PBEsol predicts that GeCSi$_6$O$_{16}$ in P-4, No. 81 has a theoretical energy gap of 5.3 eV.